Simulation summary

## P4/mmm TiAl(101) on Pmc21 AlInN2(010) [wurtzite (10-10)]
r2SCAN+rVV10 with HSE06 band edges results
remark: this method failed a lab check: a barrier's change between two metals on one substrate
electron barrier: 0.63 eV
hole barrier: 1.89 eV

## Y4PtInGe4 [#12]
DFT (r2SCAN) results
magnetic moment: 0.0 μB/atom

## Nb6IrGa [Pm-3]
DFT (r2SCAN) results
reflectance (450 nm): 60 %
reflectance (550 nm): 64 %
reflectance (633 nm): 68 %
reflectance (650 nm): 69 %

## In3AsSe3 [#8], antimony atom occupying a selenium lattice site (SbSe), crystallographic site 2a located at 0.68, 0, 0.53
r2SCAN+rVV10 with HSE06 band edges results
remark: further charges may be stable
transition level above valence band (0/-1): 0.48 eV
transition level below conduction band (0/-1): 0.42 eV